Computed values

We ran r2SCAN on monoclinic Ca8AuIn2 [#12] and found that its colour CIELAB (L*) is 80, its colour CIELAB (a*) is 0.00, its colour CIELAB (b*) is 1 and its colour CIELAB (C*) is 1.

When face-centered cubic Rh (+1.2% uniaxial deformation along [111]) is calculated with PET-MAD-S 1.6 (machine-learned potential), the energy relative to the unstrained cell is 2.451 meV/atom and the uniaxial stress, positive in tension is 4.727 GPa.

We ran HSE06+BSE on triclinic BaLaZnNbO6 [#1] (-3% uniaxial deformation along [001]) (remark: doubtful) and found that its binding energy of the lowest direct exciton is 0.515 eV, its energy of the lowest bright exciton is 4.345 eV and its refractive index at 589 nm with excitons is 2.272.

When BaS2F10 [C2/c] is calculated with r2SCAN+rVV10, the highest phonon frequency is 823 cm-1, the highest longitudinal phonon frequency at gamma is 823 cm-1, the mean phonon frequency is 309 cm-1, the Debye temperature of the mean phonon frequency is 593 K, the widest phonon gap is 34 cm-1 and the zero point energy is 57.5 meV/atom.

We ran r2SCAN on NbO2 [P-1] and found that its bulk modulus is 138 GPa. As measured, NbO2 (I41/a) has a bulk modulus of 235 GPa.

We ran PBEsol+SOC on Mn2P [P4/nmm] (remark: not the ground state) and found that its net moment is 1.26 μB per atom.

When Sc6UO12 [R-3] (elements: metals) is calculated with r2SCAN, the energy of the cheapest swap of two unlike atoms is 1.29 eV.

When cubic Ba2FePbO6 [#225] (at 12 gigapascals) is calculated with PBEsol (remark: not the ground state), the calculated band gap is 0.00 eV.